DFT results

formula, space group, system, functional, remark, result
Sc7TaPt2Pd4Zn2, Cm, close pair, DFT-PBEsol, "doubtful: the cells may differ in a second way, such as a distortion that only some of them made, so their differences needn't come from the stated change", energy of the pair relative to the two isolated defects -0.250 eV
monoclinic Ba3ZnMo2O9, C2, -, r2SCAN+U, -, spacing between the uppermost valence band and the next one of like spin 0.08 eV
orthorhombic Ce2CuPuS5, Cmc2_1, -, DFT (r2SCAN), -, first-neighbor distance r(Cu–S) 2.26 angstrom; first-neighbor distance r(Pu–S) 2.75 angstrom; first-neighbor distance r(Ce–S) 2.92 angstrom
monoclinic RhSbSe4, C2/m, -, hybrid DFT (HSE06), doubtful: the gap is so narrow that the bands may be inverted, hole effective mass mh* harmonically averaged over directions 0.211 m₀
monoclinic Ba2Pt3O8, C2/m, holes, r2SCAN+SOC, "The undoped crystal's own electrons and holes change the coefficient by 10 μV/K or more up to 10¹⁸ per cm³ at 900 K, and the second set's often at heavier doping and lower temperature too. Those values hang on the gap, and on giving electrons and holes the same relaxation time. r2SCAN usually makes a gap too narrow. HSE06 gives these bands a gap of 2.56 eV", thermoelectric power (TEP) at 900 K with doping of 1e+18 per cubic centimetre 618 μV K⁻¹; thermoelectric power (TEP) at 900 K with doping of 1e+19 per cubic centimetre 538 μV K⁻¹; thermoelectric power (TEP) at 900 K with doping of 1e+20 per cubic centimetre 341 μV K⁻¹; thermoelectric power (TEP) at 900 K with doping of 1e+21 per cubic centimetre 144 μV K⁻¹
orthorhombic Zn6As3Br2Cl, Pbam, -, r2SCAN+rVV10, -, modulus of rigidity (G) 18 GPa; Young's modulus (Y) 47 GPa
rhombohedral CuCrF6, R-3, -, r2SCAN+U, -, √⟨u²⟩ per Cartesian component for Cu at 0 K 0.037 angstrom; √⟨u²⟩ per Cartesian component for Cr at 0 K 0.038 angstrom; √⟨u²⟩ per Cartesian component for F at 0 K 0.060 angstrom
IrSbS0.5Te0.5, P2_13, random-alloy phase, hybrid DFT (HSE06), -, "conduction band edge near k = (0.2, 0.2, 0) relative to the VBM 1.74 eV; conduction band edge near k = (0.2, 0, 0) relative to the VBM 1.77 eV; conduction band edge near k = (0.48, 0.48, 0.48) relative to the VBM 1.85 eV"
MgPtCuAu, Pmmm, -, DFT (r2SCAN), -, absorption cross section per unit volume of a small sphere in water from 400 to 700 nm 19 μm²/μm³; absorption cross section per unit volume of a small sphere in water from 700 to 1350 nm 3.8 μm²/μm³
tetragonal LaBi2Cu2O4S2, I4/mmm, -, r2SCAN+rVV10, -, Im ε_inter at ħω = 0.5 eV 2.0; Im ε_inter at ħω = 0.75 eV 0.09; Im ε_inter at ħω = 1 eV 0.14; Im ε_inter at ħω = 1.25 eV 0.20; Im ε_inter at ħω = 1.5 eV 0.44; Im ε_inter at ħω = 2 eV 2.7
Y2PtSi, Amm2, -, DFT (r2SCAN), -, "hyperbolic spectral bandwidth Δ(ħω) 0.03 eV; mean ε2 over 800–2500 nm (interband only, no Drude term) 30"
tetragonal BaSr2GaO4F, I4/mcm, -, PBEsol+D3(BJ), -, calculated minimum direct energy gap 4.063 eV